Simulation summary

Compound	Symmetry	Functional	Result
ordered PtSe₀.₅S₀.₅	#115	r2SCAN	single-crystal elastic constant C11 190 GPa; single-crystal elastic constant C12 53.1 GPa; single-crystal elastic constant C13 117 GPa; single-crystal elastic constant C33 295 GPa; single-crystal elastic constant C44 22.4 GPa; single-crystal elastic constant C66 9.6 GPa
SnBaB₁₂	#225	r2SCAN	single-crystal elastic constant C11 398 GPa; single-crystal elastic constant C12 30.6 GPa; single-crystal elastic constant C44 76.3 GPa
zinc silicate	#148	r2SCAN	single-crystal elastic constant C15 -0.6 GPa
CrAs4	C2/c	r2SCAN	single-crystal elastic constant C44 28.3 GPa; single-crystal elastic constant C55 44.7 GPa; single-crystal elastic constant C66 72.2 GPa; single-crystal elastic constant C15 3.2 GPa; single-crystal elastic constant C25 -4.7 GPa; single-crystal elastic constant C35 16.2 GPa
Sn₂Sr₆Ge	#189	r2SCAN	single-crystal elastic constant C11 52.4 GPa; single-crystal elastic constant C12 21.6 GPa; single-crystal elastic constant C13 15.9 GPa; single-crystal elastic constant C33 55.2 GPa; single-crystal elastic constant C44 23.3 GPa
La2NiSi	P21/m	r2SCAN	single-crystal elastic constant C46 -2.6 GPa
CsCrV2O7	P2/c	r²SCAN+U	single-crystal elastic constant C44 63.2 GPa; single-crystal elastic constant C55 25.9 GPa; single-crystal elastic constant C66 40.9 GPa; single-crystal elastic constant C15 -4.5 GPa; single-crystal elastic constant C25 -11.8 GPa; single-crystal elastic constant C35 -20.2 GPa
FePd4Ag	Pmmm	r2SCAN	single-crystal elastic constant C44 75.2 GPa; single-crystal elastic constant C55 24.6 GPa; single-crystal elastic constant C66 82.4 GPa
Ti5Si4	Pnma	r2SCAN	single-crystal elastic constant C11 307 GPa; single-crystal elastic constant C12 73.1 GPa; single-crystal elastic constant C13 77.0 GPa; single-crystal elastic constant C22 286 GPa; single-crystal elastic constant C23 85.7 GPa; single-crystal elastic constant C33 287 GPa
Cd₃O₂Cl₂	#14	r2SCAN	single-crystal elastic constant C11 97.4 GPa; single-crystal elastic constant C12 57.0 GPa; single-crystal elastic constant C13 54.4 GPa; single-crystal elastic constant C22 111 GPa; single-crystal elastic constant C23 67.5 GPa; single-crystal elastic constant C33 111 GPa
VSnO₄	#109	r²SCAN+U	single-crystal elastic constant C11 418 GPa; single-crystal elastic constant C12 31.2 GPa; single-crystal elastic constant C13 166 GPa; single-crystal elastic constant C33 431 GPa; single-crystal elastic constant C44 115 GPa; single-crystal elastic constant C66 42.9 GPa
BiSb3Te6	P21/m	r²SCAN+rVV10	single-crystal elastic constant C46 7.3 GPa